{"compound": "Ca-Ir-Ga compound Ca₃IrGa₂", "space_group": "No. 62", "method": "DFT (r2SCAN)", "Ir 5d orbital occupancy per atom": 8.4, "centre of gravity of the occupied Ir 5d states with respect to the Fermi energy [eV]": -2.54, "Ga 4s orbital occupancy per atom": 1.6, "centre of gravity of the occupied Ga 4s states with respect to the Fermi energy [eV]": -6.24, "Ga 4p orbital occupancy per atom": 2.8, "centre of gravity of the occupied Ga 4p states with respect to the Fermi energy [eV]": -1.90}
{"compound": "CaMn(CO3)2", "space_group": "R-3", "system": "(0001) surface, ending in half a plane of Mn over CO3, from the bulk band edges", "method": "r²SCAN+U", "surface ionisation energy [eV]": 5.25}
{"compound": "potassium protactinium plutonium selenide (K₃PaPu₃Se₈)", "space_group": "No. 166", "method": "r²SCAN+rVV10", "volume per atom [A^3/atom]": 31.8}
{"compound": "Pd-In compound Pd₃In₇", "space_group": "No. 229", "method": "DFT (r2SCAN)", "orientation-averaged linear expansion coefficient α(300 K) [×10⁻⁶ K⁻¹]": 14.4, "mean CLTE, 300 K to 1000 K [×10⁻⁶ K⁻¹]": 14.7, "α_L (full QHA, 300 K) [×10⁻⁶ K⁻¹]": 15.9, "mean Gruneisen coefficient γ(300 K)": 1.92, "(∂P/∂T)_V at 300 K [MPa/K]": 3.6, "zero-point lattice expansion ΔV/V [% of volume]": 0.37}
{"compound": "PbCe2Cl2", "space_group": "P-3m1", "method": "hybrid DFT (HSE06)", "theoretical energy band gap [eV]": 0.71}
{"compound": "H₃OCl", "space_group": "No. 160", "method": "hybrid DFT (HSE06)", "theoretical energy band gap [eV]": 6.82}
{"compound": "Sr2NiCu", "space_group": "P63/mmc", "method": "r²SCAN+rVV10", "net magnetization [μ_B/atom]": 0.00}
{"compound": "potassium cerium cobalt fluoride (KCeCoF₆)", "space_group": "No. 163", "method": "r²SCAN+U", "depth of the opposite-spin VBM below the overall VBM [eV]": 1.93, "spin splitting between the conduction band edges [eV]": 0.12}
{"compound": "C₁₀H₁₂Cl₄MnN₂", "space_group": "No. 2", "method": "r²SCAN+rVV10", "Mn-site V_zz [×10²¹ V/m²]": 0.99, "EFG asymmetry (Mn)": 0.99, "Mn quadrupolar coupling constant C_Q (absolute value) [MHz]": 7.94, "Mn NQR frequency ν_NQR (highest line) [MHz]": 2.10}
{"compound": "copper uranium chloride (CuUCl₅)", "space_group": "No. 15", "method": "r²SCAN+U", "net magnetization [μ_B/atom]": 0.29}
{"compound": "Lu₂NS", "space_group": "No. 194", "method": "DFT (r2SCAN)", "mean atoms-in-molecules (AIM) charge on Lu [e]": 1.76, "mean atoms-in-molecules (AIM) charge on N [e]": -2.04, "mean atoms-in-molecules (AIM) charge on S [e]": -1.48}
{"compound": "V2Pd3", "space_group": "I4/mmm", "method": "DFT (r2SCAN)", "average Bader volume of V [Å3]": 10.7, "average Bader volume of Pd [Å3]": 17.1}
{"compound": "cadmium mercury beryllium telluride (Cd₂HgBeTe₄)", "space_group": "No. 8", "method": "r²SCANh", "theoretical smallest direct gap [eV]": 1.479}
{"compound": "Al₂Ga₂AsSb₃", "space_group": "No. 25", "system": "Pm site ordering", "method": "DFT-PBEsol", "volume per atom [A^3/atom]": 27.3}
{"compound": "Y-Pt-Au compound Y₆PtAu₅", "space_group": "No. 71", "method": "DFT (r2SCAN)", "Y 4d orbital occupancy per atom": 2.1, "centre of gravity of the occupied Y 4d states with respect to the Fermi energy [eV]": -2.67, "Pt 5d orbital occupancy per atom": 9.0, "centre of gravity of the occupied Pt 5d states with respect to the Fermi energy [eV]": -3.37, "Au 5d orbital occupancy per atom": 9.6, "centre of gravity of the occupied Au 5d states with respect to the Fermi energy [eV]": -5.06}
{"compound": "Al (111) (Fm3̄m) deposited on CaCl₂ (010) (Pnnm)", "method": "r²SCAN+rVV10", "smallest cross-interface atomic separation [angstrom]": 2.49, "interfacial dipole [eV]": -0.568}
{"compound": "Ti-Pd-Au compound Ti₂PdAu", "space_group": "No. 225", "method": "DFT-PBEsol", "lowest zone-center optical phonon frequency (negative if imaginary) [cm⁻¹]": 33.09}
{"compound": "tantalum oxide (Ta₂O₅)", "space_group": "No. 8", "system": "N substituting for O (NO), Wyckoff position 2a (0.32, 0, 0.16)", "method": "r²SCAN with HSE06 band edges", "remark": "further charges may be stable", "(3+/1+) charge transition level above the VBM [eV]": 1.80, "(3+/1+) charge transition level below the CBM [eV]": 2.83, "(1+/1-) charge transition level above the VBM [eV]": 2.01, "(1+/1-) charge transition level below the CBM [eV]": 2.63}
{"compound": "Pt₃CTe", "space_group": "No. 147", "method": "r²SCAN+rVV10", "formation enthalpy [eV per atom]": 0.02}
{"compound": "Fr3Pt2O4", "space_group": "Cmcm", "method": "DFT (r2SCAN)", "d_NN(Pt–O) [angstrom]": 2.01, "d_NN(Fr–O) [angstrom]": 3.00}
{"compound": "Ba3Pd2Sb3", "space_group": "Cmcm", "method": "r²SCAN+rVV10", "Sb 5p orbital occupancy per atom": 4.2, "centre of gravity of the occupied Sb 5p states with respect to the Fermi energy [eV]": -2.18}
{"compound": "cubic double perovskite GaSr₂SbO₆", "system": "conduction-band electrons", "method": "HSE06+SOC", "max. power factor/τ (T = 300 K) [×10¹⁰ W/(m K² s)]": 2.0, "max. power factor/τ (T = 600 K) [×10¹⁰ W/(m K² s)]": 5.6, "max. power factor/τ (T = 900 K) [×10¹⁰ W/(m K² s)]": 10}
{"compound": "C14H28N2O6", "space_group": "P-1", "method": "r²SCAN+rVV10", "average Bader volume of C [Å3]": 7.5, "average Bader volume of H [Å3]": 5.7, "average Bader volume of O [Å3]": 16.1, "average Bader volume of N [Å3]": 10.8}
{"compound": "OsHBr₂Cl₄", "space_group": "No. 12", "system": "(100) in-plane biaxial strain of -1%", "method": "r²SCAN+D3(BJ)", "maximum local spin moment [μ_B]": 1.997, "E_strain [meV per atom]": 0.696, "average of the two in-plane principal stresses (tension taken as positive) [GPa]": -0.346}